First-principles data

compound & symmetry & theory & result \\
\hline
RbTlIn2I6 & R3 & r²SCAN+rVV10 & shortest In–I distance 2.92 Å; shortest Tl–I distance 3.55 Å; shortest Rb–I distance 3.63 Å \\
Sr$_2$Ir$_4$ZnGa$_3$ & No. 115 & DFT-r2SCAN & absorption cross section per particle volume (C$_{abs}$/V) for a small sphere immersed in water, 400 to 700 nm 16 μm²/μm³; absorption cross section per particle volume (C$_{abs}$/V) for a small sphere immersed in water, 700 to 1350 nm 5.3 μm²/μm³ \\